{"formula": "germanium-I", "case": "Al_{Ge}–C_{Ge} pair", "xc": "DFT (r2SCAN)", "binding energy for Al_{Ge}⁻¹ + C_{Ge}⁰ ⇌ (Al_{Ge}-C_{Ge})⁻¹ (energy cost of separating the pair) [eV]": 0.64}
{"formula": "Y2PtGe", "sg": "P21/m", "xc": "DFT (r2SCAN)", "Pt–Ge nearest-neighbor distance [Å]": 2.79, "Y–Pt nearest-neighbor distance [Å]": 2.91}
{"formula": "CoMn2O6", "sg": "P-31m", "xc": "r²SCAN+U+rVV10", "mh* (ab plane) [m0]": 2.4, "effective mass of holes in the c direction [m0]": 2.6}
{"formula": "NbMo4Si", "sg": "Amm2", "case": "+2% uniaxial strain parallel to [001]", "xc": "PET-OMat-S (machine-learned potential)", "strain energy Es [meV/atom]": 2.854, "tension-positive uniaxial stress [GPa]": 2.890}
{"formula": "MgGa8Al2", "sg": "P-1", "xc": "DFT (r2SCAN)", "free-carrier plasma frequency [eV]": 8.26, "RMS Fermi velocity [×10⁵ m/s]": 11.3, "electrical resistivity times electron MFP [×10⁻¹⁶ Ω m²]": 8.64, "smallest principal plasma frequency [eV]": 7.69, "largest intraband plasma frequency [eV]": 8.87, "ρλ product along the best axis [×10⁻¹⁶ Ω m²]": 7.80}
{"formula": "La4Sn3GeO14", "sg": "R-3m", "case": "(21-31) surface", "xc": "DFT (r2SCAN)", "remark": "may be polar", "E_surf [J/m²]": 1.30}
{"formula": "Th3Tl5", "sg": "Cmcm", "case": "(112) face", "xc": "r²SCAN+rVV10", "E_surf [J/m²]": 1.18}
{"formula": "PtAg3", "sg": "Pm-3m", "case": "+1% uniaxial strain parallel to [111]", "xc": "EAM (force field)", "lowest optical phonon frequency at Γ (imaginary shown as negative) [1/cm]": 98.82}
{"formula": "Zr2Fe2Co2GaAl", "sg": "P-4m2", "xc": "DFT (r2SCAN)", "Co–Al nearest-neighbor distance [Å]": 2.63, "Zr–Co nearest-neighbor distance [Å]": 2.63, "Zr–Fe nearest-neighbor distance [Å]": 2.64, "Fe–Ga nearest-neighbor distance [Å]": 2.66}
{"formula": "CaIr2Si2", "sg": "I4/mmm", "xc": "PBEsol+SOC", "energy below which phonons contribute half of the electrical resistivity at 77 K [meV]": 16}
{"formula": "Cu2FeAsO6", "sg": "P1", "case": "T = 300 K", "xc": "r²SCAN+U", "percentage ratio of third-order to harmonic forces under classical thermal sampling": 15, "four-phonon scattering as a percentage of all scattering of heat-carrying phonons": 5, "tunnelling contribution as a percentage of thermal conductivity": 7}
{"formula": "CuNiI4", "sg": "C2", "xc": "r²SCAN+U+rVV10", "Fermi-level DOS including spin-orbit effects [per eV per atom]": 0.77}
{"formula": "KAuS3", "sg": "C2/c", "case": "Cs substituting for K, 1 in 6", "xc": "DFT (PBEsol)", "substitutional energy [eV]": -0.20}
{"formula": "GeSi5", "sg": "P-3m1", "case": "+2% uniaxial strain parallel to [0001]", "xc": "DFT (r2SCAN)", "volume [Å³/atom]": 20.8}
{"formula": "Cs2AgInCl6 double perovskite", "sg": "Fm-3m", "xc": "optB86b-vdW", "formation energy per atom [eV atom⁻¹]": -1.60}
{"formula": "Ta2Pd", "sg": "Fmmm", "xc": "DFT (PBEsol)", "B0 [GPa]": 219}